| Compound | Space group | System | Theory | Remark | Result |
|---|---|---|---|---|---|
| V4Rh5As5 | I-4 | - | r2SCAN | - | avg. Bader vol. (V) 10.4 Å³; avg. Bader vol. (Rh) 18.8 Å³; avg. Bader vol. (As) 20.2 Å³ |
| Mg(TaxBi1−x)2O6 (x = 0.893) | P4_2/mnm | substitutionally disordered alloy | r2SCAN | - | formation energy -2.9 eV/atom |
| YAgSn2Se4 | P2/m | - | HSE06 + spin-orbit coupling | - | intrinsic Seebeck coefficient at 600 K 16 uV/K; intrinsic Seebeck coefficient at 900 K 54 uV/K |
| barium telluride | P6_3/mmc | N_Te | r2SCAN+rVV10 with HSE06 band edges | further charges may be stable | charge-state transition level (+/-) referenced to the VBM 1.26 eV; charge-state transition level (+/-) under the CBM 0.75 eV |
| ScAl2Ga6 | P6/mmm | - | LAK | - | calculated energy band gap 0.0 eV |
| Rb2GaH5 | I4mm | - | WC | - | formation energy -0.2 eV/atom |
| Sr2ZrTiO6 | P4/mmm | keeping the Ca2ZrTiO6 lattice | DD-r2SCANH | - | calculated minimum vertical band gap 4.260 eV |
| B3 calcium telluride | - | - | Boltzmann equation in r2SCAN+rVV10 | - | off-diagonal fraction κOD/κL at 300 K (BTE, r2SCAN) 1.80 %; κL,max/κL,min at 300 K (r2SCAN, BTE) 1.00; lattice thermal conductivity along the least conductive direction at 300 K (BTE, r2SCAN) 2.71 W m-1 K-1; mean relative phonon linewidth at 300 K (BTE, r2SCAN) 2.14 %; mean phonon thermal conductivity κph at 300 K calculated using r2SCAN with van der Waals corrections 2.71 W m-1 K-1 |